First-principles data

r2SCAN meta-GGA predicts that VFe2Pt8 (space group C2/m) has a size of the spin moment per vanadium atom with spin-orbit interaction included of 1.56 μ_B, a size of the spin moment per iron atom with spin-orbit interaction included of 3.40 μ_B and a net spin magnetic moment including spin–orbit interaction of 6.54 μB per formula unit.

r²SCAN+rVV10 gives AuCa2Te (space group No. 63) a real part of the dielectric function at 633 nm of 8.4 and an ε″(633 nm) of 2.7.